Al3ZnLiP4 (P-4m2) by r²SCANh → total magnetic moment 0.00 μB per formula unit
BeAl2C2 (R3m) by r2SCAN meta-GGA → total magnetic moment 0.00 μB per formula unit
Al2Co2AuFeTi2 (P-4m2) by DFT (PBEsol) (remark: not the ground state) → total magnetic moment 1.18 μB per formula unit
CuMn2InTe4 (I-42m) by r2SCAN meta-GGA → total magnetic moment 0.00 μB per formula unit
ZrVS2Se2 (P-3m1) by DFT-LDA (remark: another spin order may be lower) → total magnetic moment 0.82 μB per formula unit